| formula | space group | functional | remark | result |
|---|---|---|---|---|
| LaOs2Zn2C | P4/mmm | GGA-PBEsol | - | conventional cell volume 93.91 Å³; number of atoms in the cell 6 |
| Cs2NaInF6 | Fm-3m | r²SCAN | - | cell volume 701.2 Å³; number of atoms in the cell 40 |
| Mg4HgPbSe4Te2 | Cm | HSE | - | cell volume 736.3 Å³; number of atoms in the cell 24; volume per atom 30.68 Å³ |
| MnFe2PdPt2 | P4mm | HSE | not the ground state; doubtful: the cell isn't fully relaxed | unit cell volume 87.97 Å³; number of formula units Z 1; volume per atom 14.66 Å³ |
| In2AlPAs2 | Cm | PET-MAD-S 1.6 (machine-learned potential) | - | unit cell volume (12 atoms) 306.4 Å³ |
| Be2B3 | R-3m | GGA-PBE | - | cell volume (hexagonal axes, Z = 3) 107.2 Å³ |
| BaNi2Ge | Cmcm | r²SCAN | - | volume of the conventional unit cell 334.1 Å³; number of formula units Z 4 |
| Ti3Nb3GeSi2 | P-62m | r²SCAN | - | cell volume V (Z = 1) 144.5 Å³; volume per atom 16.06 Å³ |
| HfSH2 | R3m | r²SCAN | - | cell volume V (hexagonal axes) 130.5 Å³; number of atoms in the cell 12; volume per atom 10.87 Å³ |
| CoGa2 | P4/mmm | r2SCAN+rVV10 | - | unit cell volume 43.38 Å³; number of formula units Z 1 |
| SnSi4C5 | I-4 | GFN1-xTB (tight binding) | - | volume of the conventional unit cell (20 atoms) 231.7 Å³ |
| CdB2GeO6 | R-3 | PET-OMAD-S (machine-learned potential) | - | cell volume (hexagonal axes, Z = 3) 291.2 Å³; volume per atom 9.707 Å³ |
| Si3Ge3N8 | R-3m | r2SCAN+rVV10 | - | volume of the unit cell (hexagonal axes) 377.8 Å³; number of formula units Z 3; volume per atom 8.996 Å³ |
| Rb2PdN2O4Cl2 | Cmce | r²SCAN | - | unit cell volume (Z = 4) 901.0 Å³; volume per atom 20.48 Å³ |
| LiGa3 | Pm-3m | r²SCAN | - | volume of the unit cell (Z = 1) 64.00 Å³ |
| ScLuO3 | P-6m2 | r²SCAN | - | cell volume V (Z = 1) 79.66 Å³ |